r2SCAN predicts that PdPt$_3$ [Cmmm] has an energy above hull of 0.0 meV/atom, a cohesive energy of 5.32 eV/atom, a states at Fermi level of 1.71 per eV per atom, an unenhanced Sommerfeld coefficient of 16.12 mJ/(mol K²), a density of 18.93 g/cm³ and a formation energy with spin-orbit coupling of -0.033 eV/atom.
r2SCAN gives Mn$_5$Pd$_6$Al [Immm] an energy above hull of 25 meV/atom, a cohesive energy of 4.28 eV/atom, a states at Fermi level of 0.38 per eV per atom, an unenhanced Sommerfeld coefficient of 10.8 mJ/(mol K²) and a density of 8.86 g/cm³.
r2SCAN predicts that CaAg$_2$Ge [Cmc2$_1$] has an energy above hull of 86 meV/atom, a cohesive energy of 3.24 eV/atom, a states at Fermi level of 0.34 per eV per atom, an unenhanced Sommerfeld coefficient of 3.16 mJ/(mol K²) and a density of 6.61 g/cm³.
r2SCAN predicts that Co$_7$Ga$_3$ [C2/m] has an energy above hull of 4 meV/atom, a cohesive energy of 4.27 eV/atom, a states at Fermi level of 0.48 per eV per atom, an unenhanced Sommerfeld coefficient of 11.3 mJ/(mol K²) and a density of 8.93 g/cm³.
r2SCAN predicts that LaCu2GeSi [I4mm] has an energy above hull of 0.0 meV/atom, a cohesive energy of 4.66 eV/atom, a states at Fermi level of 0.29 per eV per atom, an unenhanced Sommerfeld coefficient of 3.40 mJ/(mol K²) and a density of 6.94 g/cm³.
r2SCAN+rVV10 predicts that Cs3ThPu2Te6 [C2/m] has an energy above hull of 0.0 meV/atom, a cohesive energy of 4.08 eV/atom, a states at Fermi level of 0.62 per eV per atom, an unenhanced Sommerfeld coefficient of 17.5 mJ/(mol K²) and a density of 6.31 g/cm³.
r2SCAN predicts that CoPd$_2$Ag [R3m] has an energy above hull of 83 meV/atom, a cohesive energy of 3.91 eV/atom, a states at Fermi level of 0.78 per eV per atom, an unenhanced Sommerfeld coefficient of 7.32 mJ/(mol K²) and a density of 10.74 g/cm³.
r2SCAN predicts that Ho3Al2 [P42/mnm] has an energy above hull of 14 meV/atom, a states at Fermi level of 0.65 per eV per atom, an unenhanced Sommerfeld coefficient of 7.70 mJ/(mol K²), a density of 7.23 g/cm³ and a net moment without 4f moments of 0.00 μB per formula unit. Measurements on Ho3Al2 (phase not stated) find a density of 7.232 g/cm³ (X-ray density).
r2SCAN predicts that SrIr$_3$Si$_2$ [Imma] has an energy above hull of 0.0 meV/atom, a cohesive energy of 6.26 eV/atom, a states at Fermi level of 0.29 per eV per atom, an unenhanced Sommerfeld coefficient of 4.08 mJ/(mol K²), a density of 12 g/cm³ and a formation energy with spin-orbit coupling of -0.816 eV/atom.
r2SCAN gives Y4B3C4 [P-1] an energy above hull of 0.0 meV/atom, a cohesive energy of 6.56 eV/atom, a states at Fermi level of 0.17 per eV per atom, an unenhanced Sommerfeld coefficient of 4.4 mJ/(mol K²) and a density of 4.73 g/cm³.
r2SCAN predicts that A-site-ordered perovskite CaPd$_3$V$_4$O$_{12}$ has an energy above hull of 145 meV/atom, a cohesive energy of 5.41 eV/atom, a states at Fermi level of 0.36 per eV per atom, an unenhanced Sommerfeld coefficient of 17.2 mJ/(mol K²) and a density of 6.22 g/cm³.
r2SCAN gives Ca2ZnOsO6 [P21/c] an energy above hull of 0.0 meV/atom, a cohesive energy of 5.24 eV/atom, a states at Fermi level of 0.30 per eV per atom, an unenhanced Sommerfeld coefficient of 7.1 mJ/(mol K²), a density of 6.22 g/cm³ and a formation energy with spin-orbit coupling of -2.166 eV/atom.
r2SCAN predicts that NaCu$_3$MnS$_4$ [P$\bar{4}$3m] has an energy above hull of 65 meV/atom, a cohesive energy of 3.70 eV/atom, a states at Fermi level of 0.36 per eV per atom, an unenhanced Sommerfeld coefficient of 7.65 mJ/(mol K²) and a density of 3.81 g/cm³.
r2SCAN predicts that Hf$_6$RhAs$_2$ [P$\bar{6}$2m] has an energy above hull of 32 meV/atom, a cohesive energy of 6.28 eV/atom, a states at Fermi level of 0.52 per eV per atom, an unenhanced Sommerfeld coefficient of 11.16 mJ/(mol K²), a density of 12.7 g/cm³ and a formation energy with spin-orbit coupling of -0.802 eV/atom.
r2SCAN gives Fe$_2$RuPt$_8$ [C2/m] an energy above hull of 68 meV/atom, a cohesive energy of 5.71 eV/atom, a states at Fermi level of 0.79 per eV per atom, an unenhanced Sommerfeld coefficient of 20.6 mJ/(mol K²), a density of 18.08 g/cm³ and a formation energy with spin-orbit coupling of -0.148 eV/atom.
r2SCAN+rVV10 gives Y$_4$RhTe$_2$S [P2/m] an energy above hull of 54 meV/atom, a cohesive energy of 5.47 eV/atom, a states at Fermi level of 0.56 per eV per atom, an unenhanced Sommerfeld coefficient of 10.48 mJ/(mol K²), a density of 5.99 g/cm³ and a formation energy with spin-orbit coupling of -1.550 eV/atom.
r2SCAN gives Sc2Rh5Ga [Pbam] an energy above hull of 22 meV/atom, a cohesive energy of 5.58 eV/atom, a states at Fermi level of 0.68 per eV per atom, an unenhanced Sommerfeld coefficient of 12.88 mJ/(mol K²) and a density of 9.44 g/cm³.
r2SCAN predicts that FeSbTe [Pmn2$_1$] has an energy above hull of 78 meV/atom, a cohesive energy of 3.17 eV/atom, a states at Fermi level of 0.13 per eV per atom, an unenhanced Sommerfeld coefficient of 0.90 mJ/(mol K²), a density of 7.91 g/cm³ and a formation energy with spin-orbit coupling of -0.006 eV/atom. Experiment gives FeSbTe (arsenopyrite type, P21/c) a density of 7.97 g/cm³ (298 K, X-ray density).
r2SCAN+U gives V$_5$(PO$_4$)$_2$(P$_2$O$_7$)$_2$ [P2$_1$/c] an energy above hull of 31 meV/atom, a states at Fermi level of 0.26 per eV per atom, an unenhanced Sommerfeld coefficient of 19.8 mJ/(mol K²) and a density of 3.13 g/cm³.
r2SCAN gives MgAg$_2$ZnAl [P3m1] an energy above hull of 71 meV/atom, a cohesive energy of 2.56 eV/atom, a states at Fermi level of 0.25 per eV per atom, an unenhanced Sommerfeld coefficient of 2.95 mJ/(mol K²) and a density of 6.06 g/cm³.
r2SCAN predicts that Zn$_2$In$_2$Ga$_3$ [C2/m] has an energy above hull of 98 meV/atom, a cohesive energy of 2.23 eV/atom, a states at Fermi level of 0.34 per eV per atom, an unenhanced Sommerfeld coefficient of 5.67 mJ/(mol K²) and a density of 6.94 g/cm³.
r2SCAN gives Ca$_5$MnPb$_3$ [P6$_3$/mcm] an energy above hull of 125 meV/atom, a cohesive energy of 2.95 eV/atom, a states at Fermi level of 0.32 per eV per atom, an unenhanced Sommerfeld coefficient of 6.75 mJ/(mol K²), a density of 5.50 g/cm³ and a formation energy with spin-orbit coupling of -0.520 eV/atom.
r2SCAN predicts that CaAu$_2$Sn$_2$ [C2/m] has an energy above hull of 31 meV/atom, a cohesive energy of 3.59 eV/atom, a states at Fermi level of 0.35 per eV per atom, an unenhanced Sommerfeld coefficient of 4.15 mJ/(mol K²), a density of 9.12 g/cm³ and a formation energy with spin-orbit coupling of -0.516 eV/atom.
r2SCAN gives Ba$_3$Ca$_5$ [R$\bar{3}$m] an energy above hull of 36 meV/atom, a states at Fermi level of 0.84 per eV per atom, an unenhanced Sommerfeld coefficient of 15.84 mJ/(mol K²) and a density of 2.51 g/cm³.
r2SCAN+rVV10 gives Ta2IrS6 [C2/m] an energy above hull of 59 meV/atom, a cohesive energy of 5.71 eV/atom, a states at Fermi level of 0.14 per eV per atom, an unenhanced Sommerfeld coefficient of 2.97 mJ/(mol K²), a density of 7.02 g/cm³ and a formation energy with spin-orbit coupling of -0.955 eV/atom.
r2SCAN predicts that Ag$_3$Zn$_2$Al$_3$ [P$\bar{1}$] has an energy above hull of 51 meV/atom, a cohesive energy of 2.78 eV/atom, a states at Fermi level of 0.25 per eV per atom, an unenhanced Sommerfeld coefficient of 4.80 mJ/(mol K²) and a density of 6.98 g/cm³.
r2SCAN gives LaYInAl [P4mm] an energy above hull of 65 meV/atom, a cohesive energy of 4.03 eV/atom, a states at Fermi level of 0.53 per eV per atom, an unenhanced Sommerfeld coefficient of 4.96 mJ/(mol K²) and a density of 5.66 g/cm³.
r2SCAN predicts that Sc$_5$Pt$_4$Sn [P4/mmm] has an energy above hull of 55 meV/atom, a cohesive energy of 5.77 eV/atom, a states at Fermi level of 0.56 per eV per atom, an unenhanced Sommerfeld coefficient of 13.1 mJ/(mol K²), a density of 9.94 g/cm³ and a formation energy with spin-orbit coupling of -1.137 eV/atom.
r2SCAN gives primitive tetragonal LuRh$_4$B$_4$ an energy above hull of 21 meV/atom, a cohesive energy of 6.27 eV/atom, a states at Fermi level of 0.44 per eV per atom, an unenhanced Sommerfeld coefficient of 9.36 mJ/(mol K²) and a density of 10.15 g/cm³. When it is measured, the Sommerfeld coefficient is 26.01 mJ/(mol K²) (CeCo4B4 type, heat capacity).
r2SCAN gives SrNi2Pt [R-3m] an energy above hull of 114 meV/atom, a cohesive energy of 4.53 eV/atom, a states at Fermi level of 0.64 per eV per atom, an unenhanced Sommerfeld coefficient of 6.00 mJ/(mol K²), a density of 8.55 g/cm³ and a formation energy with spin-orbit coupling of -0.334 eV/atom.
r2SCAN gives MnRh$_2$IrS$_8$ [P2/m] an energy above hull of 128 meV/atom, a cohesive energy of 4.23 eV/atom, a states at Fermi level of 0.51 per eV per atom, an unenhanced Sommerfeld coefficient of 14.3 mJ/(mol K²), a density of 6.26 g/cm³ and a formation energy with spin-orbit coupling of -0.487 eV/atom.
r2SCAN+rVV10 predicts that Sn$_4$Sb$_2$P [R$\bar{3}$m] has an energy above hull of 24 meV/atom, a cohesive energy of 3.29 eV/atom, a states at Fermi level of 0.30 per eV per atom, an unenhanced Sommerfeld coefficient of 4.97 mJ/(mol K²), a density of 6.58 g/cm³ and a formation energy with spin-orbit coupling of 0.003 eV/atom.